V5Pd2Au4 (No. 139)
functional: DFT (r2SCAN)
unit cell volume: 343.2 Å³
number of atoms in the cell: 22

Ag3SO4 (No. 225)
functional: r²SCAN+D4
unit cell volume: 868.5 Å³
number of atoms in the cell: 64

C9H6Cl2N2S (P21/c)
functional: r²SCAN+rVV10
unit cell volume (80 atoms): 957.6 Å³

Ca4GeS5 (No. 11)
functional: r²SCAN+rVV10
unit cell volume (Z = 2): 476.2 Å³

In2AlPAs2 (P-3m1)
functional: PET-OMat-S (machine-learned potential)
unit cell volume (Z = 1): 127.9 Å³

Cs2PbCl2At2 (No. 139)
functional: DFT-PBEsol
unit cell volume: 611.8 Å³
number of formula units Z: 2

Cd3ZnTe3S (Pmm2)
functional: DFT (r2SCAN)
unit cell volume: 245.7 Å³
number of formula units Z: 1
volume per atom: 30.71 Å³

SnGe2Se3 (No. 164)
functional: DFT-PBE
unit cell volume: 146.1 Å³
number of formula units Z: 1
volume per atom: 24.34 Å³

TiSnSe4 (No. 13)
functional: r²SCAN+D3(BJ)
unit cell volume: 293.8 Å³
number of formula units Z: 2

Dy6Ni2Sn (Immm)
functional: DFT-PBE
unit cell volume: 913.3 Å³
number of atoms in the cell: 36
volume per atom: 25.37 Å³

Ba3LaAg4 (No. 6)
functional: DFT (r2SCAN)
unit cell volume (Z = 1): 271.2 Å³

AlTiBO5 (No. 14)
functional: r²SCAN+U
unit cell volume: 291.2 Å³
number of formula units Z: 4

LuTa3O9 (P21/m)
functional: DFT (r2SCAN)
unit cell volume (26 atoms): 315.6 Å³
volume per atom: 12.14 Å³

LaYBr3Cl3 (No. 174)
functional: PET-MAD-S 1.6 (machine-learned potential)
unit cell volume (Z = 1): 219.3 Å³

LaFe2P2 (I4/mmm)
functional: DFT-PBEsol
unit cell volume (Z = 2): 152.8 Å³
volume per atom: 15.28 Å³

Sc2SnS (R-3m)
functional: r²SCAN+rVV10
unit cell volume (hexagonal axes, Z = 3): 246.7 Å³